First-principles data

Compound; Space group; Theory; Result
SmLa2O4Br; P4/mmm, No. 123; HSE06; "unit cell volume 155.4 Å³; number of formula units Z 1"
NbMoS4; P-6m2; PBE+D3(BJ); volume of the conventional unit cell (Z = 1) 107.5 Å³
Mg2Pd2H; Cmce, No. 64; PBEsol; unit cell volume (Z = 4) 264.0 Å³
SeO2; Ama2; r2SCAN+rVV10; "volume of the unit cell (Z = 4) 166.9 Å³; volume per atom 13.91 Å³"
Fe3Co2PdNi6; Pmm2; HSE06; "unit cell volume 140.2 Å³; number of atoms in the cell 12"
HfZnGa2; I4/mmm, No. 139; PBEsol; unit cell volume (Z = 4) 259.4 Å³
Zr5Ga3Si; P63/mcm, No. 193; r²SCAN; "cell volume (Z = 2) 347.6 Å³; volume per atom 19.31 Å³"
InAl3GaBP6; Cm; MACE-MPA-0 (machine-learned potential); "unit cell volume 484.5 Å³; number of formula units Z 2"